## Pd2CuH2 (No. 139)
PBEsol with the coupling to phonons results
Sommerfeld coefficient γ: 3.09 mJ/(mol K²)

## Ba2Co2O5 (No. 14)
r²SCAN+U results
density: 5.52 g/cm³

## ZrRhSb (No. 216), element: Sb
PBEsol, harmonic results
lowest optical phonon at Γ (negative if imaginary) by PBEsol: 187 cm⁻¹
highest phonon at Γ without the LO shift by PBEsol: 211 cm⁻¹
lowest phonon among the waves that double the cell (negative if imaginary) by PBEsol: 103 cm⁻¹
most imaginary phonon (negative, or 0 if there is none) by PBEsol: 0 cm⁻¹
top of the phonon spectrum by PBEsol: 248 cm⁻¹
mean phonon frequency by PBEsol: 167 cm⁻¹

## Ag3In (No. 194)
DFT-r2SCAN results
magnetic moment: 0.00 μB per atom

## CdZnSe2 (P-4m2), -2% uniaxial strain along [001]
DFT-PBEsol results
remark: doubtful
mean transverse strain: 0.776 %

## MgAl2GeN4 (No. 82)
DFT-PBEsol results
density: 3.882 g/cm³
mean distance to the nearest neighbour: 1.909 Å
lattice constant a: 4.452 Å
lattice constant c: 8.933 Å
mean distance from the Al site to its 4 nearest neighbours: 1.900 Å

## NiAs-type PtSn (P63/mmc)
DFT (LDA) results
lowest optical phonon at the zone centre (negative if imaginary): 79.18 cm⁻¹

## GaBPSb (No. 156), external pressure of 1.5 GPa
DFT-PBEsol results
lowest optical phonon at the zone centre (negative if imaginary): 72.47 cm⁻¹
mean lattice thermal conductivity at 300 K: 70.59 W/(m K)
lattice thermal conductivity across the c axis at 300 K: 77.26 W/(m K)
lattice thermal conductivity along the c axis at 300 K: 57.27 W/(m K)
mean lattice thermal conductivity at 300 K with a single isotope of each element: 74.35 W/(m K)

## Ru2B3 (No. 194)
DFT-r2SCAN results
density: 8.34 g/cm³
energy above competing phases: -27 meV/atom
cohesive energy: 6.59 eV/atom
states at Fermi level: 0.19 per eV per atom
observed: density 8.32 g/cm³ (hexagonal, theoretical density from lattice)

## B2NP (No. 38)
PBE+D3(BJ) results
elastic Debye temperature: 831.1 K

## TaH2 (No. 225)
DFT-r2SCAN results
volume: 7.6 Å³ per atom

## CuGaSe2 containing 10^18 Mg atoms/cm³, grown at 600 °C, anion richness 1 (0 = anion-poor, 1 = anion-rich) and copper share 0.8
VASP (PBEsol with hybrid band edges) results
log10 of the holes per cm³: 17.57
log10 of the compensating charge per cm³: 20.04

## Ni3Mn4ThO12 (No. 204)
r²SCAN+U results
density: 6.76 g/cm³
energy above competing phases: 94 meV/atom
states at Fermi level: 0.18 per eV per atom

## β-MoB2 (R-3m)
DFT-PBE results
magnetic moment: 0.00 μB per atom

## Cs3FeO3 (No. 12)
r²SCAN+rVV10 results
density: 5.26 g/cm³
cohesive energy: 3.88 eV/atom

## ordered Sr1.25Ca0.75Si (No. 6)
DFT-r2SCAN results
magnetic moment: 0.00 μB per atom